At the AMSET without the carriers' screening of phonons (r2SCAN's bands fitted to HSE06's, with spin-orbit coupling) level, Te3S (P3_121) (temperature: 600, bands: hse06, carriers: electrons, doping: 19) shows a μe (AMSET, 600 K) of 38 cm² V⁻¹ s⁻¹, a second-best-axis μn at 600 K computed with AMSET of 37 cm² V⁻¹ s⁻¹, a polar optical phonon (POP) fraction of intrinsic electron scattering at 600 K of 79 %, a polar optical phonon scattering rate of electrons in the pure crystal at 600 K of 54.5 per ps, a μn from AMSET at 600 K and 10¹⁹ electrons/cm³ of 34 cm² V⁻¹ s⁻¹ and an electrical conductivity σ calculated with AMSET for 10¹⁹ cm⁻³ electron doping at 600 K of 55 S/cm.

According to AMSET, without screening, in r2SCAN with spin-orbit coupling, ordered Sn0.5Ge0.5S (P2_1/c) (temperature: 600, carriers: electrons, doping: 19) has a μe (AMSET, 600 K) of 38 cm² V⁻¹ s⁻¹, an AMSET thermopower at n = 10¹⁹ cm⁻³ and T = 600 K of -401 μV/K and an AMSET power factor at 600 K and optimal electron doping of 29.5 μW/(cm K²).

According to AMSET without the carriers' screening of phonons (r2SCAN's bands fitted to HSE06's, with spin-orbit coupling), wurtzite-stannite ZnCu2GeS4 (Pmn2_1) has a μe (AMSET, 600 K) of 129 cm² V⁻¹ s⁻¹, an AMSET power factor at 600 K and optimal electron doping of 5.8 μW/(cm K²), an AMSET thermopower at n = 10¹⁹ cm⁻³ and T = 600 K of -207 μV/K, a peak n-type ZT at 600 K with an assumed lattice thermal conductivity of 0.30, a second-best-axis μn at 600 K computed with AMSET of 133 cm² V⁻¹ s⁻¹ and a polar optical phonon scattering rate of electrons in the pure crystal at 600 K of 45.9 per ps.